Calculated properties

Crystal; Space group; System; Method; Remark; Result
scandium zinc oxide Sc₃ZnO; Pm3̄m, No. 221; -; r2SCAN, harmonic; -; "ratio of the lowest phonon gap's upper edge to its lower (1 if there is no gap) by r2SCAN 1.15; zero-point energy by r2SCAN 45.0 meV per atom; vibrational entropy at 298 K by r2SCAN 131.5 J/(mol K)"
Cs₂CmBr₆; P3̄m1, No. 164; -; r2SCAN+rVV10; -; "energy above hull 73 meV/atom; cohesive energy 3.43 eV/atom; states at Fermi level 0.63 per eV per atom; unenhanced Sommerfeld coefficient 1.79 ×10⁻⁴ k_B/K per atom; density 5.10 g/cm³; net moment 6 μB per formula unit"
magnesium iron chromium oxide MgFeCrO₄; P4₁22, No. 91; -; r2SCAN+U; -; "isochoric heat capacity (50 K) 8.4 J/(mol K); isochoric heat capacity (100 K) 36.4 J/(mol K); isochoric heat capacity (200 K) 95.2 J/(mol K); isochoric heat capacity (298 K) 128.1 J/(mol K); isochoric heat capacity (600 K) 160.3 J/(mol K); isochoric heat capacity (1000 K) 169.4 J/(mol K)"
silver zinc gallium selenide AgZn₂GaSe₄; Pm, No. 6; -; DFT-r2SCAN; -; "isochoric heat capacity (50 K) 76.0 J/(mol K); isochoric heat capacity (100 K) 139.2 J/(mol K); isochoric heat capacity (200 K) 180.0 J/(mol K); isochoric heat capacity (298 K) 190.4 J/(mol K); isochoric heat capacity (600 K) 196.8 J/(mol K); isochoric heat capacity (1000 K) 198.4 J/(mol K)"
W–Zr glass (75 at.% W and 25 at.% Zr); -; -; DFT-r2SCAN; "a learned potential made the glass; some cells are partly ordered"; "vibrational entropy at 300 K 4.58 k_B per atom; zero-point energy 25.6 meV/atom"
YMgZn₁₀ intermetallic; Pmmm, No. 47; -; DFT-r2SCAN; -; "energy above hull 56 meV/atom; cohesive energy 1.91 eV/atom; states at Fermi level 0.25 per eV per atom; unenhanced Sommerfeld coefficient 7.2 mJ/(mol K²); density 6.54 g/cm³"
Ta2WTi; F-43m; -; PBEsol+DMFT; -; electronic heat capacity coefficient γ 14.652 mJ/(mol K²)
tin telluride Sn₅Te₇; C2/m, No. 12; -; r2SCAN+rVV10; -; "energy above hull 42 meV/atom; cohesive energy 3.11 eV/atom; states at Fermi level 0.36 per eV per atom; unenhanced Sommerfeld coefficient 10.2 mJ/(mol K²); density 6.34 g/cm³; formation energy with spin-orbit coupling -0.197 eV/atom"
La₂CoNi intermetallic; R3m, No. 160; -; r2SCAN+rVV10; -; "energy above hull 88 meV/atom; cohesive energy 4.65 eV/atom; states at Fermi level 0.91 per eV per atom; unenhanced Sommerfeld coefficient 8.60 mJ/(mol K²); density 6.43 g/cm³"
thallium vanadium oxide TlV₃O₈; P2₁/m, No. 11; -; DFT-r2SCAN; -; "isochoric heat capacity (50 K) 48 J/(mol K); isochoric heat capacity (100 K) 100 J/(mol K); isochoric heat capacity (200 K) 176 J/(mol K); isochoric heat capacity (298 K) 220 J/(mol K); isochoric heat capacity (600 K) 271 J/(mol K); isochoric heat capacity (1000 K) 288 J/(mol K)"
Sr₃Ge₄Si₂; C2/m, No. 12; -; DFT-r2SCAN; -; "energy above hull 80 meV/atom; cohesive energy 3.80 eV/atom; states at Fermi level 0.33 per eV per atom; unenhanced Sommerfeld coefficient 7.11 mJ/(mol K²); density 4.48 g/cm³"
molybdenum phosphide MoP₂; C2/m, No. 12; (001) plane strained biaxially by -3%; PBEsol+DMFT; -; electronic heat capacity coefficient γ 1.416 mJ/(mol K²)